Calculated properties

crystal & symmetry & method & result \\
\hline
GeBiSbSe$_{4}$ & I-4m2, tetragonal & DFT-PBE & unit cell volume 385.8 Å³; number of formula units Z 2 \\
CrB$_{2}$ (chromium diboride) & P6$_{3}$/mmc, hexagonal & PET-OMat-S (machine-learned potential) & unit cell volume 94.23 Å³; number of formula units Z 4 \\
LaScF$_{6}$ & P-3m1, trigonal & DFT-PBE & unit cell volume 122.0 Å³; number of atoms in the cell 8; volume per atom 15.25 Å³ \\
ZrZnSi & P-6m2, hexagonal & DFT-PBEsol & unit cell volume 48.67 Å³; number of atoms in the cell 3 \\
PdV$_{2}$O$_{6}$ & R3, rhombohedral & PBE+U & unit cell volume (hexagonal axes, 81 atoms) 1035 Å³; volume per atom 12.78 Å³ \\
Na2Ba & P63/mmc & PET-OMAD-S (machine-learned potential) & unit cell volume 524.1 Å³; number of atoms in the cell 12 \\
Ba$_{2}$BiTaO$_{6}$ & Fm-3m, cubic & PW91 & unit cell volume 657.7 Å³; number of formula units Z 4 \\
Al$_{3}$PAs$_{2}$ & Imm2, orthorhombic & DFT-PBE & unit cell volume 271.9 Å³; number of formula units Z 2 \\